Task: estimate the Boltzmann equation in PET-MAD, on a structure that the potential relaxed and DFT didn't, with Mg's mass set to 9 result for MgB₂C₂ (Pnnm) (temperature: 300, mass of: Mg, mass: 9.0).
Answer: proportion of lattice thermal conductivity due to intermode tunnelling at 300 K (Boltzmann transport, ML interatomic potential, modified mass for one element) 0.59 %, four-phonon scattering fraction for heat-carrying phonons at 300 K (BTE, MLIP, one element's mass changed) 4.6 %, phonon mean free path at 50% cumulative lattice thermal conductivity at 300 K (BTE, machine-learning potential, one element's mass changed) 44.8 nm, a-axis lattice thermal conductivity at 300 K (BTE, machine-learned potential, atomic mass of one element modified) 62.75 W m⁻¹ K⁻¹, b-axis lattice thermal conductivity κ_lat at 300 K with mass substitution on one element (machine-learned interatomic potential, phonon BTE) 17.07 W m⁻¹ K⁻¹ and κ_lat,c (300 K, BTE, ML potential, mass substitution on one element) 102.52 W m⁻¹ K⁻¹